Computed values

At the r²SCAN level, CaRuO$_4$ in I4$_1$/amd shows a magnitude of the Ru quadrupole coupling constant of 64.1 MHz, a highest Ru NQR frequency of 19.2 MHz, an EFG V$_{zz}$ (O) of 9.48 ×10²¹ V/m², an O-site field-gradient asymmetry parameter of 0.01, a magnitude of the O quadrupole coupling constant of 5.87 MHz and a highest O NQR frequency of 1.76 MHz.